{"formula": "K2PdSi5S12", "sg": "I4/mcm, tetragonal", "xc": "r2SCAN meta-GGA", "magnetic moment per formula unit [μB]": 0.00}
{"formula": "TlLaS2", "sg": "R-3m", "xc": "r2SCAN meta-GGA", "magnetic moment per formula unit [μB]": 0.00}
{"formula": "Sr3MnSi2O8", "sg": "C2/c, monoclinic", "xc": "PBE+U", "remark": "another spin order may be lower", "magnetic moment per formula unit [μB]": 5.00}
{"formula": "samarium(III) oxyiodide (SmOI)", "sg": "R-3m, rhombohedral", "xc": "r²SCAN+rVV10", "remark": "4f moments left out", "magnetic moment per formula unit [μB]": 0.00}
{"formula": "Heusler Ru2MnGa", "sg": "Fm-3m, cubic", "xc": "r²SCAN0", "remark": "in its own antiferromagnetic order", "magnetic moment per formula unit [μB]": 0.00}
{"formula": "KSn3Te4", "sg": "Cmmm", "xc": "GGA-PBEsol", "magnetic moment per formula unit [μB]": 0.00}